Formula, Symmetry, Theory, Remark, Result
C12H10Eu2O16, "P-1, #2", r²SCAN+rVV10, -, elastic constant (C11) 53.1 GPa; elastic constant (C12) 40.0 GPa; elastic constant (C13) 27.1 GPa; elastic constant (C22) 88.0 GPa; elastic constant (C23) 49.9 GPa; elastic constant (C33) 102 GPa
Au1 Mg1 Pd1 Ti1, "F-43m, #216", DFT (r2SCAN), -, elastic constant (C11) 164 GPa; elastic constant (C12) 119 GPa; elastic constant (C44) 64.4 GPa
Ge1 Ir1 Si1 Y2, "C2/m, #12", DFT (r2SCAN), -, elastic constant (C11) 191 GPa; elastic constant (C12) 81.6 GPa; elastic constant (C13) 49.5 GPa; elastic constant (C22) 221 GPa; elastic constant (C23) 60.2 GPa; elastic constant (C33) 202 GPa
C1 P1 Ru2 Sm1, "Cmcm, #63", DFT (r2SCAN), -, elastic constant (C44) 64.0 GPa; elastic constant (C55) 99.8 GPa; elastic constant (C66) 84.9 GPa
Al1 B1 Ba1 O4, "Cm, #8", DFT (r2SCAN), elastically unstable, elastic constant (C46) -45.6 GPa
Sr2Ag3InGa4, P-4m2, DFT (r2SCAN), -, elastic constant (C11) 96.4 GPa; elastic constant (C12) 28.0 GPa; elastic constant (C13) 50.9 GPa; elastic constant (C33) 89.7 GPa; elastic constant (C44) 28.8 GPa; elastic constant (C66) 21.1 GPa
Al1 As1 S1 Si1, "P3m1, #156", r²SCAN+rVV10 and r²SCAN, -, elastic constant (C11) 136 GPa; elastic constant (C12) 31.2 GPa; elastic constant (C13) 10.8 GPa; elastic constant (C33) 27.7 GPa; elastic constant (C44) 7.1 GPa; elastic constant (C14) -4.4 GPa
C2 O1 Sc6, "C2/m, #12", DFT (r2SCAN), -, elastic constant (C46) 26.0 GPa
Al3 Cl1 Li4 O12 Si3, "P-43n, #218", DFT (r2SCAN), -, elastic constant (C11) 92.8 GPa; elastic constant (C12) 41.6 GPa; elastic constant (C44) 46.1 GPa
Te2SO7, Pmn21, r²SCAN+rVV10 and r²SCAN, -, elastic constant (C11) 115 GPa; elastic constant (C12) 54.4 GPa; elastic constant (C13) 27.4 GPa; elastic constant (C22) 97.1 GPa; elastic constant (C23) 26.2 GPa; elastic constant (C33) 40.8 GPa
Al1 Cu1 Nd1, "P-62m, #189", DFT (r2SCAN), -, elastic constant (C11) 107 GPa; elastic constant (C12) 49.7 GPa; elastic constant (C13) 64.8 GPa; elastic constant (C33) 119 GPa; elastic constant (C44) 51.2 GPa
C12H14I6N2, "P-1, #2", r²SCAN+rVV10, -, elastic constant (C45) -0.4 GPa; elastic constant (C46) -0.8 GPa; elastic constant (C56) 2.9 GPa
La1 Pt2 Zn2, "P4/mmm, #123", DFT (r2SCAN), -, elastic constant (C11) 174 GPa; elastic constant (C12) 73.7 GPa; elastic constant (C13) 94.6 GPa; elastic constant (C33) 224 GPa; elastic constant (C44) 35.1 GPa; elastic constant (C66) 12.7 GPa
Ge1 In1 Se5 Sr2, "Cmc2_1, #36", r²SCAN+rVV10, -, elastic constant (C44) 20.3 GPa; elastic constant (C55) 31.8 GPa; elastic constant (C66) 29.1 GPa
AcTiAsO2, Cmcm, DFT (r2SCAN), -, elastic constant (C44) 67.1 GPa; elastic constant (C55) 82.0 GPa; elastic constant (C66) 72.2 GPa
Co5 Fe1, "C2/m, #12", DFT (r2SCAN), -, elastic constant (C44) 71.1 GPa; elastic constant (C55) 68.3 GPa; elastic constant (C66) 106 GPa; elastic constant (C15) 50.2 GPa; elastic constant (C25) -50.2 GPa; elastic constant (C35) 3.7 GPa
Li5Ni3N3, P-62m, DFT (r2SCAN), -, elastic constant (C11) 95.1 GPa; elastic constant (C12) 21.9 GPa; elastic constant (C13) 31.9 GPa; elastic constant (C33) 614 GPa; elastic constant (C44) 26.5 GPa
sodium lutetium sulfide, "R-3m, #166", DFT (r2SCAN), -, elastic constant (C11) 123 GPa; elastic constant (C12) 29.0 GPa; elastic constant (C13) 25.0 GPa; elastic constant (C33) 78.9 GPa; elastic constant (C44) 30.1 GPa; elastic constant (C14) 5.6 GPa
B15 K7 O30 Sr1 Y2, "R32, #155", DFT (r2SCAN), -, elastic constant (C11) 66.4 GPa; elastic constant (C12) 29.9 GPa; elastic constant (C13) 38.2 GPa; elastic constant (C33) 76.8 GPa; elastic constant (C44) 33.8 GPa; elastic constant (C14) 20.0 GPa
C3 N2 V8, "C2/m, #12", DFT (r2SCAN), -, elastic constant (C46) 8.0 GPa
Ta1 Ti2 Zn1, "P4/mmm, #123", DFT (r2SCAN), -, elastic constant (C11) 143 GPa; elastic constant (C12) 113 GPa; elastic constant (C13) 101 GPa; elastic constant (C33) 167 GPa; elastic constant (C44) 65.6 GPa; elastic constant (C66) 77.9 GPa
Ni2CoTi3(PO4)6, P1, r²SCAN+U, -, elastic constant (C44) 63.6 GPa; elastic constant (C55) 62.7 GPa; elastic constant (C66) 63.1 GPa; elastic constant (C14) 0.2 GPa; elastic constant (C15) -3.8 GPa; elastic constant (C16) -3.5 GPa
Ge1 Pt2 Sn1, "Pmmn, #59", DFT (r2SCAN), -, elastic constant (C44) 59.4 GPa; elastic constant (C55) 23.0 GPa; elastic constant (C66) 57.6 GPa
Fe2 Hf3 Ni1, "P4/mmm, #123", DFT (r2SCAN), -, elastic constant (C11) 271 GPa; elastic constant (C12) 97.4 GPa; elastic constant (C13) 95.6 GPa; elastic constant (C33) 265 GPa; elastic constant (C44) 56.8 GPa; elastic constant (C66) 57.3 GPa